DFT results

| Formula | Symmetry | System | Method | Tensile surface stress averaged over directions [N/m] |
|---|---|---|---|---|
| Sc3P2 | Pnma | (100) surface, ending in Sc over ScP | r2SCAN meta-GGA | 0.0 |
| NbOI2 | C2 | (401) surface, ending in I over I, NbO, I and NbO | r²SCAN+rVV10 | 0.3 |